Formula; Symmetry; Case; Theory; Result
TiFeRuSi; F4̄3m; P substitutional on Si (PSi); HSE06; "transition level above valence band (+1/0) 0.89 eV; transition level below conduction band (+1/0) 0.48 eV"
In₄Bi; C2/m; -; r2SCAN+rVV10; "shear modulus 6.4 GPa; Young's modulus 18.2 GPa; Poisson ratio 0.43; density 8.05 g/cm³; hydrostatic bulk modulus 40.4 GPa; universal anisotropy index 13"
C₆H₉N₃S₂; P2₁; -1.5% equibiaxial strain in (001); LDA; calculated smallest direct gap 1.626 eV
Pd₂ZrGa; Pmmn; -; r2SCAN; "electrons per atom (filled shells, Pd 4d) 9.2; band centre from the Fermi level (filled shells, Pd 4d) -3.72 eV; electrons per atom (filled shells, Zr 4d) 2.9; band centre from the Fermi level (filled shells, Zr 4d) -2.85 eV; electrons per atom (filled shells, Ga 4s) 1.2; band centre from the Fermi level (filled shells, Ga 4s) -6.99 eV"